{"formula": "C6H6AgN3O4", "sg": "P2_1/c, #14", "xc": "r²SCAN+rVV10", "hole density of states mass [m_e]": 6.1, "effective density of valence states at 300 K [per cm³]": 3.8e+20, "distance to the next valence band [eV]": 0.00}
{"formula": "NiPdAu", "sg": "P4/nmm, #129", "xc": "r²SCAN + spin-orbit coupling", "orbital moments (spins along c, Ni) [μB]": 0.053, "orbital moments (spins along a, Ni) [μB]": 0.057}
{"formula": "silicon oxynitride glass (N/(N+O) = 0.85)", "xc": "r²SCAN+rVV10", "remark": "a learned potential made the glass", "harmonic heat capacity (500 K) [J/(g K)]": 0.956, "harmonic heat capacity (600 K) [J/(g K)]": 1.03}
{"formula": "BaAg2Nb2O7", "sg": "Imm2, #44", "xc": "DFT (r2SCAN)", "electrons per atom (filled shells, O 2p)": 5.0, "band centre from the valence band top (filled shells, O 2p) [eV]": -2.60}
{"formula": "MgAgGa", "sg": "P-6m2, #187", "xc": "DFT (r2SCAN)", "interband ε2 (3 eV)": 10, "interband ε2 (5 eV)": 2.3}
{"formula": "ScZrRuGa", "sg": "P4mm, #99", "xc": "DFT (r2SCAN)", "field gradient Vzz (Ga) [×10²¹ V/m²]": -0.63, "field gradient's asymmetry (Ga)": 0.00, "quadrupole coupling size (Ga) [MHz]": 2.60, "highest NQR line (Ga) [MHz]": 1.30}
{"formula": "La3AlO", "sg": "Pm-3m, #221", "xc": "DFT (r2SCAN)", "volume [Å³ per atom]": 25.6}
{"formula": "AgIrS2", "sg": "P6_3/mmc, #194", "xc": "hybrid DFT (HSE06)", "calculated band gap [eV]": 1.83}
{"formula": "GaAl4P2N3", "sg": "C2", "xc": "TPSSh", "calculated band gap [eV]": 2.12}
{"formula": "MgHgZn2Se4", "sg": "I-42m, #121", "xc": "r²SCAN + spin-orbit coupling", "undoped Seebeck coefficient (a, 900 K) [μV/K]": -552, "undoped Seebeck coefficient (c, 900 K) [μV/K]": -560}
{"formula": "Rb2Zn2Se2S", "sg": "C2/m, #12", "xc": "r²SCAN + spin-orbit coupling", "valence spin splitting [meV]": 0.00, "valence spin splitting coefficient α [eV Å]": 0.00, "conduction spin splitting [meV]": 0.00, "conduction spin splitting coefficient α [eV Å]": 0.00}
{"formula": "Mg2Ga2Te2S3", "sg": "P-3m1, #164", "xc": "HSE06, on the structure from r²SCAN+rVV10, of the electrons alone, at long wavelengths", "birefringence in HSE06": 0.188, "refractive index in HSE06": 2.507}